DFT results

ZnIn2SnSb4 (#121); DFT-LDA; volume of the conventional unit cell (Z = 2) 510.2 Å³
Ti2TaAl5 (P4/mmm); r2SCAN meta-GGA; conventional cell volume (8 atoms) 127.4 Å³
TlSe-type InGaTe2 (I4/mcm); DFT (PBEsol); cell volume (16 atoms) 455.9 Å³; volume per atom 28.50 Å³
Ca2GaNbO6 (#12); r2SCAN meta-GGA; cell volume V (Z = 2) 230.8 Å³
RhSnS4 (C2/m); r2SCAN+rVV10; volume of the unit cell 239.6 Å³; number of formula units Z 2
CaFe2ZrO6 (C2/c); r2SCAN meta-GGA; volume of the conventional unit cell 520.0 Å³; number of atoms in the cell 40; volume per atom 13.00 Å³
Pb2Hg3ZnS6 (#156); PET-OMat-S (machine-learned potential); unit cell volume 342.7 Å³; number of atoms in the cell 12
AgMn2Se3 (#36); r2SCAN+rVV10; unit cell volume 594.2 Å³; number of atoms in the cell 24
YPd2GeSi (#107); r2SCAN meta-GGA; conventional cell volume (10 atoms) 175.4 Å³
Sc3Ag4Sn4 (Immm); r2SCAN meta-GGA; volume of the unit cell 477.6 Å³; number of atoms in the cell 22; volume per atom 21.71 Å³
LiLaS2 (R-3m); sX-LDA; unit cell volume (hexagonal axes, Z = 3) 263.7 Å³
Ti4Ta3VMn2 (#38); MACE-MPA-0 (machine-learned potential); unit cell volume 307.9 Å³; number of atoms in the cell 20; volume per atom 15.40 Å³
HfTaSi2C4 (#156); r2SCAN meta-GGA; unit cell volume (Z = 1) 101.3 Å³; volume per atom 12.66 Å³
LiAsSe2 (#9); r2SCAN meta-GGA; unit-cell volume 363.5 Å³; number of atoms in the cell 16; volume per atom 22.72 Å³
C10H8BI2N2 (P-1); BEEF-vdW; conventional cell volume 668.8 Å³; number of formula units Z 2
CdHg6SeTe2S4 (#8); CAM-B3LYP; unit cell volume (Z = 2) 813.5 Å³
Sc3MoRu4 (#166); r2SCAN meta-GGA; unit cell volume (hexagonal axes) 380.2 Å³; number of formula units Z 3
ZrAgGa2 (#123); SOGGA; unit cell volume (Z = 1) 67.63 Å³
La3Pd2Au3 (#63); r2SCAN meta-GGA; volume of the conventional unit cell (32 atoms) 770.6 Å³
Co2B (#12); SevenNet-0 (machine-learned potential); volume of the unit cell (Z = 4) 104.9 Å³
Al7P4Sb3 (R3); r2SCAN meta-GGA; unit cell volume (hexagonal axes, 42 atoms) 1005 Å³
AlAg (Pm-3m); optB88-vdW; volume of the unit cell 33.96 Å³; number of formula units Z 1; volume per atom 16.98 Å³
Cu2InGaW4O16 (#5); r2SCAN meta-GGA; unit-cell volume (48 atoms) 539.2 Å³
Mo5O12 (#198); r2SCAN+U; cell volume V 1299 Å³; number of formula units Z 4; volume per atom 19.11 Å³